inverse Heusler Mn2FeGa (F-43m)
functional: rev-vdW-DF2+SOC
remark: doubtful; another spin order may be lower
net magnetic moment: 1.08 μB/formula unit

Mn3AuN (Pm-3m)
functional: r2SCAN+SOC
remark: not the ground state
magnetic moment: 11.05 μB per formula unit

MnCo2Ni5 (Cmmm)
functional: vdW-DF-C09
remark: another spin order may be lower
magnetic moment: 8.87 μB per formula unit

Li3Ge2Cl7 (P1)
functional: PBEsol
net magnetic moment: 0.00 μB/formula unit

Ti4BeN2 (Cmcm)
functional: r2SCAN
total spin moment per formula unit: 0.00 μB

CoAg (P-6m2)
functional: PBEsol
remark: another spin order may be lower
magnetic moment: 1.70 μB/formula unit

CuCd2GaTe4 (I-42m)
functional: HSEsol
magnetic moment: 0.00 μB per formula unit

Cs2AgTeCl (P63/mmc)
functional: r2SCAN
net moment: 0.00 μB/formula unit

Ba7Nb4MoO20 (P3m1)
functional: r2SCAN
total magnetic moment: 0.00 μB/formula unit

NbCo3P2 (Pm)
functional: r2SCAN+rVV10
magnetic moment per formula unit: 2.32 μB

MnFe3F10 (P1)
functional: r2SCAN+U
magnetic moment per formula unit: 0.00 μB

Pd2Pt2Cu (Immm)
functional: r2SCAN
total magnetic moment per formula unit: 0.87 μB

YGaCl (P-3m1)
functional: r2SCAN+rVV10
total magnetic moment per formula unit: 0.00 μB

BN9 (R3)
functional: r2SCAN+D4
total spin moment: 0.00 μB per formula unit

LuCuTe2 (P21/m)
functional: r2SCAN+rVV10
net magnetic moment: 0.00 μB/formula unit

HfTaTi2O8 (C2/m)
functional: r2SCAN
remark: another spin order may be lower
total magnetic moment: 1.00 μB per formula unit